Computed values

[N12] Sn3SeTeS [C2, No. 5] (remark: doubtful: the cells may differ in a second way, such as a distortion that only some of them made, so their differences needn't come from the stated change): frequency of the highest optical mode at Γ in the computed cell = 183.4 cm^-1
[MACE-MPA-0 (machine-learned potential)] RbFeS2 [C2/c, No. 15], same cell size and shape as RbFeSe2: frequency of the highest optical mode at Γ in the computed cell = 359.5 cm^-1
[DFT-PBEsol] Ca4TiSiO8 [Cmmm, No. 65]: frequency of the highest optical mode at Γ in the computed cell = 883.5 cm^-1
[PET-OMAD-S (machine-learned potential)] Sc4Sb4SeS3 [I4mm, No. 107]: frequency of the highest optical mode at Γ in the computed cell = 280.2 cm^-1